[r2SCAN meta-GGA] In2IrCoLa6 in I4/mmm, tetragonal: number of electrons in occupied 5d states per Ir atom = 7.9, DOS-weighted average of E − EF over occupied Ir 5d states = -3.47 eV, number of electrons in occupied 5s states per In atom = 1.3, DOS-weighted average of E − EF over occupied In 5s states = -4.78 eV, number of electrons in occupied 5p states per In atom = 2.4, DOS-weighted average of E − EF over occupied In 5p states = -0.78 eV
[r²SCAN+rVV10] C13H14BrNO2S2 in P-1, triclinic: number of electrons in occupied 2p states per N atom = 3.5, occupied N 2p band center relative to the valence band maximum = -3.82 eV, number of electrons in occupied 3p states per S atom = 3.9, occupied S 3p band center relative to the valence band maximum = -3.15 eV, number of electrons in occupied 4p states per Br atom = 5.0, occupied Br 4p band center relative to the valence band maximum = -2.79 eV
[r²SCAN+rVV10] Pb2AgCsBr6 in R3, rhombohedral: number of electrons in occupied 5p states per Cs atom = 6.0, occupied Cs 5p band center relative to the valence band maximum = -7.43 eV, number of electrons in occupied 4d states per Ag atom = 9.9, occupied Ag 4d band center relative to the valence band maximum = -1.90 eV, number of electrons in occupied 6s states per Pb atom = 2.0, occupied Pb 6s band center relative to the valence band maximum = -6.81 eV
[r2SCAN meta-GGA] KCu4Sb2 in R-3m: number of electrons in occupied 5p states per Sb atom = 4.1, DOS-weighted average of E − EF over occupied Sb 5p states = -3.17 eV
[r²SCAN+U] Np2BaF8 in C2/m, monoclinic: number of electrons in occupied 5p states per Ba atom = 5.9, occupied Ba 5p band center relative to the valence band maximum = -13.02 eV, number of electrons in occupied 6d states per Np atom = 0.9, occupied Np 6d band center relative to the valence band maximum = -6.51 eV, number of electrons in occupied 5f states per Np atom = 4.2, occupied Np 5f band center relative to the valence band maximum = -0.13 eV
[r2SCAN meta-GGA] La3Ga2Ge3 in I4cm: number of electrons in occupied 4p states per Ga atom = 2.0, DOS-weighted average of E − EF over occupied Ga 4p states = -2.77 eV, number of electrons in occupied 4s states per Ge atom = 1.3, DOS-weighted average of E − EF over occupied Ge 4s states = -7.90 eV, number of electrons in occupied 4p states per Ge atom = 2.8, DOS-weighted average of E − EF over occupied Ge 4p states = -1.99 eV
[r²SCAN+rVV10] ThCe2Ca3As6 in C2/m, monoclinic: number of electrons in occupied 5d states per Ce atom = 2.3, number of electrons in occupied 4f states per Ce atom = 1.0, occupied Ce 4f band center relative to the valence band maximum = -0.53 eV, number of electrons in occupied 6d states per Th atom = 2.5, number of electrons in occupied 5f states per Th atom = 0.5, occupied Th 5f band center relative to the valence band maximum = -0.83 eV
[r²SCAN+U] MgNiTiO(PO4)2 in Pnma: number of electrons in occupied 3d states per Ni atom = 8.2, occupied Ni 3d band center relative to the valence band maximum = -2.16 eV, number of electrons in occupied 3d states per Ti atom = 1.9, occupied Ti 3d band center relative to the valence band maximum = -3.63 eV, number of electrons in occupied 3p states per P atom = 1.0, occupied P 3p band center relative to the valence band maximum = -5.50 eV
[r²SCAN+rVV10] Rb2SeCl6 in Fm-3m: number of electrons in occupied 4p states per Rb atom = 6.0, occupied Rb 4p band center relative to the valence band maximum = -8.81 eV, number of electrons in occupied 4p states per Se atom = 3.0, number of electrons in occupied 3p states per Cl atom = 5.4, occupied Cl 3p band center relative to the valence band maximum = -1.63 eV
[r2SCAN meta-GGA] GaAgSc in P63/mmc, hexagonal: number of electrons in occupied 3d states per Sc atom = 1.8, DOS-weighted average of E − EF over occupied Sc 3d states = -1.90 eV, number of electrons in occupied 4d states per Ag atom = 9.7, DOS-weighted average of E − EF over occupied Ag 4d states = -5.53 eV, number of electrons in occupied 4s states per Ga atom = 1.3, DOS-weighted average of E − EF over occupied Ga 4s states = -6.71 eV
[r²SCAN+rVV10] SrBa2Te3 in P-3m1, trigonal: number of electrons in occupied 5p states per Ba atom = 6.0, occupied Ba 5p band center relative to the valence band maximum = -12.59 eV, number of electrons in occupied 5s states per Te atom = 1.8, occupied Te 5s band center relative to the valence band maximum = -9.44 eV, number of electrons in occupied 5p states per Te atom = 5.4, occupied Te 5p band center relative to the valence band maximum = -1.08 eV
[r2SCAN meta-GGA] Ga2In3Ba8 in Cmmm, orthorhombic: number of electrons in occupied 5p states per Ba atom = 6.0, DOS-weighted average of E − EF over occupied Ba 5p states = -14.28 eV, number of electrons in occupied 5s states per In atom = 1.7, DOS-weighted average of E − EF over occupied In 5s states = -4.91 eV, number of electrons in occupied 5p states per In atom = 2.9, DOS-weighted average of E − EF over occupied In 5p states = -0.91 eV
[r²SCAN+rVV10] Re2K3OBr10 in I422, tetragonal: number of electrons in occupied 3p states per K atom = 6.0, occupied K 3p band center relative to the valence band maximum = -13.19 eV, number of electrons in occupied 5d states per Re atom = 5.0, occupied Re 5d band center relative to the valence band maximum = -3.47 eV, number of electrons in occupied 2p states per O atom = 4.6, occupied O 2p band center relative to the valence band maximum = -6.66 eV
[r²SCAN+rVV10] diyttrium carbide in P-3m1, trigonal: number of electrons in occupied 4d states per Y atom = 1.8, number of electrons in occupied 2p states per C atom = 3.4, DOS-weighted average of E − EF over occupied C 2p states = -1.82 eV
[r2SCAN meta-GGA] In2Pd6Sr3 in Im-3m, cubic: number of electrons in occupied 4d states per Pd atom = 9.5, DOS-weighted average of E − EF over occupied Pd 4d states = -2.74 eV, number of electrons in occupied 5s states per In atom = 1.4, DOS-weighted average of E − EF over occupied In 5s states = -5.82 eV, number of electrons in occupied 5p states per In atom = 2.2, DOS-weighted average of E − EF over occupied In 5p states = -2.83 eV
[r²SCAN+rVV10] C8H7N3O in P21/c, monoclinic: number of electrons in occupied 2p states per C atom = 2.7, occupied C 2p band center relative to the valence band maximum = -5.33 eV, number of electrons in occupied 1s states per H atom = 0.7, occupied H 1s band center relative to the valence band maximum = -6.77 eV, number of electrons in occupied 2p states per O atom = 4.7, occupied O 2p band center relative to the valence band maximum = -4.79 eV